Compound & Symmetry & Functional & Result \\
\hline
CaPtGe & P63/mmc & DFT (PBEsol) & bulk modulus 67 GPa \\
francium neptunium oxide FrNp2O6 & P-1, triclinic & DFT (r2SCAN) & energy above hull 0.0 meV/atom; density 7.47 g/cm³; formation energy with spin-orbit coupling -3.071 eV/atom \\
K3AsSe3 & P213, cubic & r²SCAN+rVV10 & shear modulus 9 GPa; Young's modulus 23 GPa \\
Ti-V-Zn compound Ti3V2Zn & P4/mmm, tetragonal & DFT (r2SCAN) & field gradient Vzz (V) 1.16 ×10²¹ V/m²; field gradient's asymmetry (V) 0.00; quadrupole coupling size (V) 1.46 MHz; highest NQR line (V) 0.314 MHz; field gradient Vzz (Zn) -1.31 ×10²¹ V/m²; field gradient's asymmetry (Zn) 0.00 \\